Computed values

Task: estimate the DFT-r2SCAN result for orthorhombic Hf7Co2As2 (space group Imm2).
Answer: E_hull 46 meV atom⁻¹, cohesive energy 6.04 eV atom⁻¹, N(EF) 0.67 per eV per atom, bare linear specific-heat coefficient γb 17.5 mJ/(mol K²), D_calc 12.18 g cm⁻³ and formation enthalpy with spin-orbit coupling -0.618 eV atom⁻¹

Task: estimate the r²SCAN+rVV10 result for tetragonal La5SbSe4 (space group I4/mmm).
Answer: E_hull 21 meV atom⁻¹, cohesive energy 5.58 eV atom⁻¹, N(EF) 0.53 per eV per atom, bare linear specific-heat coefficient γb 12.5 mJ/(mol K²), D_calc 6.37 g cm⁻³ and formation enthalpy with spin-orbit coupling -2.107 eV atom⁻¹

Task: estimate the r²SCAN+rVV10 result for BiSbSe3 (space group Pnma).
Answer: S_vib(50 K) 43.0 J/(mol K), S_vib(100 K) 100.5 J/(mol K), S_vib(200 K) 177.0 J/(mol K), S_vib(298 K) 225.0 J/(mol K), S_vib(600 K) 311.0 J/(mol K) and S_vib(1000 K) 374.0 J/(mol K)

Task: estimate the r²SCAN+rVV10 result for CrPSe4 (space group C2/m).
Answer: isochoric heat capacity CV at T = 50 K 43.8 J/(mol K), isochoric heat capacity CV at T = 100 K 87.0 J/(mol K), isochoric heat capacity CV at T = 200 K 123.6 J/(mol K), isochoric heat capacity CV at T = 298 K 136.2 J/(mol K), isochoric heat capacity CV at T = 600 K 145.8 J/(mol K) and isochoric heat capacity CV at T = 1000 K 148.2 J/(mol K)

Task: estimate the DFT-r2SCAN result for orthorhombic SrMgH4 (space group Cmc21).
Answer: S_vib(50 K) 8.4 J/(mol K), S_vib(100 K) 25.2 J/(mol K), S_vib(200 K) 55.2 J/(mol K), S_vib(298 K) 81.0 J/(mol K), S_vib(600 K) 148.2 J/(mol K) and S_vib(1000 K) 213.0 J/(mol K)

Task: estimate the DFT-r2SCAN result for Fe4Ni5Pt2 (space group C2/m).
Answer: E_hull 107 meV atom⁻¹, cohesive energy 4.95 eV atom⁻¹, N(EF) 0.72 per eV per atom, bare linear specific-heat coefficient γb 18.7 mJ/(mol K²), D_calc 11.31 g cm⁻³ and formation enthalpy with spin-orbit coupling -0.103 eV atom⁻¹

Task: estimate the DFT-r2SCAN result for CoNiIr (space group Imm2).
Answer: E_hull 63 meV atom⁻¹, cohesive energy 5.46 eV atom⁻¹, N(EF) 0.99 per eV per atom, bare linear specific-heat coefficient γb 6.99 mJ/(mol K²), D_calc 14.16 g cm⁻³ and formation enthalpy with spin-orbit coupling 0.034 eV atom⁻¹

Task: estimate the DFT-r2SCAN result for tetragonal FePd12Sb3 (space group P4/mmm).
Answer: E_hull 46 meV atom⁻¹, cohesive energy 4.16 eV atom⁻¹, N(EF) 0.45 per eV per atom, bare linear specific-heat coefficient γb 16.8 mJ/(mol K²), D_calc 11.16 g cm⁻³ and formation enthalpy with spin-orbit coupling -0.308 eV atom⁻¹

Task: estimate the r²SCAN+U result for Ag6CoF12 (space group P-1).
Answer: S_vib(50 K) 91 J/(mol K), S_vib(100 K) 239 J/(mol K), S_vib(200 K) 477 J/(mol K), S_vib(298 K) 642 J/(mol K), S_vib(600 K) 958 J/(mol K) and S_vib(1000 K) 1197 J/(mol K)

Task: estimate the PBEsol+DMFT result for cubic Mo6CuAl (space group Pm-3).
Answer: Sommerfeld coefficient γ 12.744 mJ/(mol K²)

Q: What does r²SCAN+rVV10, harmonic give for tetragonal MgCdSi2As4 (space group I-4)?
A: The ratio of upper to lower edge energy of the lowest-energy phonon gap with the r2SCAN meta-GGA (taken as 1 if gapless) is 1.18, the vibrational zero-point energy at the r²SCAN level is 39.9 meV atom⁻¹ and the r2SCAN vibrational entropy at 298 K is 244.8 J/(mol K).

Task: estimate the r²SCAN+rVV10 result for tetragonal Rh2AsTe (space group P4mm).
Answer: E_hull 149 meV atom⁻¹, cohesive energy 4.68 eV atom⁻¹, N(EF) 0.32 per eV per atom, bare linear specific-heat coefficient γb 3.00 mJ/(mol K²), D_calc 7.79 g cm⁻³ and formation enthalpy with spin-orbit coupling -0.367 eV atom⁻¹

Q: What does r²SCAN+U give for rhombohedral platinum cobaltate (CoPtO2) (space group R-3m)?
A: The E_hull is 0.0 meV atom⁻¹, the N(EF) is 0.09 per eV per atom, the bare linear specific-heat coefficient γb is 0.88 mJ/(mol K²), the D_calc is 11.57 g cm⁻³ and the formation enthalpy with spin-orbit coupling is -1.009 eV atom⁻¹.

Q: What does DFT-r2SCAN give for SrAu3In6 (space group P21/m)?
A: The E_hull is 51 meV atom⁻¹, the cohesive energy is 3.05 eV atom⁻¹, the N(EF) is 0.40 per eV per atom, the bare linear specific-heat coefficient γb is 9.5 mJ/(mol K²), the D_calc is 9.34 g cm⁻³ and the formation enthalpy with spin-orbit coupling is -0.415 eV atom⁻¹.

Task: estimate the DFT-r2SCAN result for Y2InGa3 (space group Fmmm).
Answer: E_hull 65 meV atom⁻¹, cohesive energy 3.86 eV atom⁻¹, N(EF) 0.39 per eV per atom, bare linear specific-heat coefficient γb 5.52 mJ/(mol K²) and D_calc 6.23 g cm⁻³

Task: estimate the DFT-r2SCAN result for orthorhombic Ti4V3Mn5 (space group Amm2).
Answer: E_hull 24 meV atom⁻¹, cohesive energy 4.21 eV atom⁻¹, N(EF) 0.48 per eV per atom, bare linear specific-heat coefficient γb 13.7 mJ/(mol K²) and D_calc 6.04 g cm⁻³

Q: What does r²SCAN, quasi-harmonic to first order, at constant pressure, with the electrons' part, if any give for tetragonal Fe4Al3 (space group I4/mmm)?
A: The heat capacity at constant pressure at 300 K (r2SCAN) is 159.6 J/(mol K).

Q: What does r²SCAN+U, harmonic, at constant volume give for triclinic AgCu2(O2)(SO4)2 (space group P-1)?
A: The r2SCAN+U harmonic constant-volume heat capacity at 298 K is 256 J/(mol K).

Q: What does PBEsol+DMFT give for tetragonal TiFe2Al (space group P4/mmm) (-2.25% biaxial strain in the (100) plane, other dimensions held)?
A: The Sommerfeld coefficient γ is 15.180 mJ/(mol K²).

Task: estimate the DFT-r2SCAN result for orthorhombic Y3Pd2In2 (space group Cmmm).
Answer: E_hull 51 meV atom⁻¹, cohesive energy 4.43 eV atom⁻¹, N(EF) 0.49 per eV per atom, bare linear specific-heat coefficient γb 8.12 mJ/(mol K²) and D_calc 7.08 g cm⁻³

Q: What does DFT-r2SCAN give for HfPtCuGa (space group F-43m)?
A: The E_hull is 117 meV atom⁻¹, the cohesive energy is 5.36 eV atom⁻¹, the N(EF) is 0.30 per eV per atom, the bare linear specific-heat coefficient γb is 2.84 mJ/(mol K²), the D_calc is 13.5 g cm⁻³ and the formation enthalpy with spin-orbit coupling is -0.661 eV atom⁻¹.

Task: estimate the DFT-r2SCAN result for monoclinic Mg2Ag3Ga2 (space group C2/m).
Answer: E_hull 37 meV atom⁻¹, cohesive energy 2.63 eV atom⁻¹, N(EF) 0.24 per eV per atom, bare linear specific-heat coefficient γb 3.92 mJ/(mol K²) and D_calc 6.52 g cm⁻³

Task: estimate the PBEsol+DMFT result for Ru5Ir2Ni (space group R-3m) (on the lattice of Ru5Co2Ni).
Answer: Sommerfeld coefficient γ 34.392 mJ/(mol K²)

Q: What does PBEsol+DMFT give for tetragonal ordered FeSn0.5Si1.5 (space group I4mm)?
A: The Sommerfeld coefficient γ is 2.043 mJ/(mol K²).